Calculated properties

Q: What does derived from AMSET without the carriers' screening of phonons (r2SCAN's bands fitted to HSE06's, with spin-orbit coupling), and from the phonons' Boltzmann equation (r2SCAN+rVV10) give for Ga2SiTe [I-42d] (temperature: 300)?
A: The peak p-type ZT at 600 K with the lattice thermal conductivity scaled from 300 K is 0.25.

Q: What does derived from AMSET without the carriers' screening of phonons (r2SCAN's bands fitted to HSE06's, with spin-orbit coupling), and from the phonons' Boltzmann equation (r2SCAN+rVV10) give for Zn2SiSe4 [I-4] (temperature: 600, bands: hse06, carriers: holes, doping: 19)?
A: The peak p-type ZT at 600 K with the lattice thermal conductivity scaled from 300 K is 0.197.